{"compound": "calcium thiogallate", "space_group": "Fddd", "method": "r2SCANh", "remark": "without LO-TO splitting", "highest zone-center phonon [cm-1]": 418}
{"compound": "Ba2YCu3O7", "space_group": "Pmmm", "method": "PBE+D3", "remark": "without LO-TO splitting", "highest zone-center phonon [cm-1]": 576}
{"compound": "Mg2InPN4", "space_group": "Pmn21", "method": "DFT (r2SCAN)", "remark": "without LO-TO splitting", "highest zone-center phonon [cm-1]": 908}
{"compound": "Ta3W6NbMo2", "space_group": "Immm", "method": "DFT (PBEsol)", "remark": "without LO-TO splitting", "highest zone-center phonon [cm-1]": 260}
{"compound": "SrMg2P2", "space_group": "P-3m1", "method": "DFT (PBEsol)", "remark": "without LO-TO splitting", "highest zone-center phonon [cm-1]": 312}
{"compound": "MnMoN2", "space_group": "P63/mmc", "method": "DFT (r2SCAN)", "remark": "not the ground state; without LO-TO splitting", "highest zone-center phonon [cm-1]": 686}
{"compound": "BaNa2Y", "space_group": "P4/mmm", "system": "on the lattice of BaCa2Y", "method": "MACE-MPA-0 (machine-learned potential)", "remark": "doubtful: it relaxed to a cell whose proportions differ from the given one's by over 8%; without LO-TO splitting", "highest zone-center phonon [cm-1]": 130}
{"compound": "In4N3P", "space_group": "P-43m", "method": "DFT (PBEsol)", "remark": "without LO-TO splitting", "highest zone-center phonon [cm-1]": 488}
{"compound": "Mg2CaBN3", "space_group": "P63/mmc", "method": "PET-OMAD-S (machine-learned potential)", "remark": "without LO-TO splitting", "highest zone-center phonon [cm-1]": 1747}
{"compound": "Sc2GeS4", "space_group": "R-3m", "method": "rVV10", "remark": "without LO-TO splitting", "highest zone-center phonon [cm-1]": 347}
{"compound": "InGaSe2I2", "space_group": "Cm", "system": "-1.5% biaxial strain in the (010) plane", "method": "PET-OMat-S+D3(BJ) (machine-learned potential)", "remark": "without LO-TO splitting", "highest zone-center phonon [cm-1]": 249}
{"compound": "WMoO6", "space_group": "R3m", "method": "DFT (r2SCAN)", "remark": "has imaginary modes; without LO-TO splitting", "highest zone-center phonon [cm-1]": 1061}
{"compound": "Ru2Pt7", "space_group": "P-31m", "method": "DFT (PBEsol)", "remark": "without LO-TO splitting", "highest zone-center phonon [cm-1]": 197}
{"compound": "Hf3Zr2In3", "space_group": "Immm", "method": "DFT (PBEsol)", "remark": "without LO-TO splitting", "highest zone-center phonon [cm-1]": 212}
{"compound": "Zr2NS", "space_group": "P63/mmc", "method": "MACE-MPA-0 (machine-learned potential)", "remark": "without LO-TO splitting", "highest zone-center phonon [cm-1]": 460}
{"compound": "InAl2NAs2", "space_group": "P3m1", "method": "PET-OMat-S (machine-learned potential)", "remark": "without LO-TO splitting", "highest zone-center phonon [cm-1]": 665}
{"compound": "Ga3Al2N4As", "space_group": "Cm", "method": "SevenNet-l3i5 (machine-learned potential)", "remark": "without LO-TO splitting", "highest zone-center phonon [cm-1]": 593}
{"compound": "AgCrF5", "space_group": "C2/m", "method": "r2SCAN+U", "remark": "has imaginary modes; without LO-TO splitting", "highest zone-center phonon [cm-1]": 540}
{"compound": "WNi4", "space_group": "R-3m", "method": "EAM (force field)", "remark": "without LO-TO splitting", "highest zone-center phonon [cm-1]": 286}
{"compound": "Mo2S2SeTe", "space_group": "P3m1", "system": "-1% biaxial strain in the (0001) plane", "method": "r2SCAN+D3(BJ)", "remark": "without LO-TO splitting", "highest zone-center phonon [cm-1]": 439}
{"compound": "Rh3Cd2Sb", "space_group": "P-3m1", "method": "hybrid DFT (HSE06)", "remark": "without LO-TO splitting", "highest zone-center phonon [cm-1]": 200}
{"compound": "Cu3TaSe3S", "space_group": "R3m", "method": "DFT (r2SCAN)", "remark": "without LO-TO splitting", "highest zone-center phonon [cm-1]": 404}
{"compound": "CsPaCl5", "space_group": "C2/c", "method": "r2SCAN+rVV10", "remark": "has imaginary modes; without LO-TO splitting", "highest zone-center phonon [cm-1]": 320}
{"compound": "Ag2HgGeS2Se2", "space_group": "Fmm2", "method": "DFT (PBEsol)", "remark": "without LO-TO splitting", "highest zone-center phonon [cm-1]": 337}
{"compound": "Ge2SSe2Te", "space_group": "P3m1", "system": "on the lattice of Pt2SSe2Te", "method": "r2SCAN+rVV10", "remark": "without LO-TO splitting", "highest zone-center phonon [cm-1]": 282}
{"compound": "Fe5Ni", "space_group": "P4/mmm", "system": "+3% uniaxial strain along [001], other dimensions held", "method": "PET-OMat-S (machine-learned potential)", "remark": "not the ground state; without LO-TO splitting", "highest zone-center phonon [cm-1]": 278}
{"compound": "ScB12", "space_group": "Fm-3m", "method": "DFT (r2SCAN)", "remark": "has imaginary modes; without LO-TO splitting", "highest zone-center phonon [cm-1]": 1107}
{"compound": "Cs2GeCl5Br", "space_group": "I4mm", "method": "DFT (PBEsol)", "remark": "without LO-TO splitting", "highest zone-center phonon [cm-1]": 296}
{"compound": "BaAu2O2", "space_group": "I41/amd", "method": "DFT (r2SCAN)", "remark": "without LO-TO splitting", "highest zone-center phonon [cm-1]": 537}
{"compound": "In2Ga2STe3", "space_group": "P3m1", "system": "+1.5% biaxial strain in the (0001) plane", "method": "r2SCAN+D3(BJ)", "remark": "without LO-TO splitting", "highest zone-center phonon [cm-1]": 282}
{"compound": "HfPtZn", "space_group": "Cmcm", "method": "HSE03", "remark": "without LO-TO splitting", "highest zone-center phonon [cm-1]": 221}
{"compound": "Ti3Te", "space_group": "Pm-3n", "method": "DFT (r2SCAN)", "remark": "without LO-TO splitting", "highest zone-center phonon [cm-1]": 303}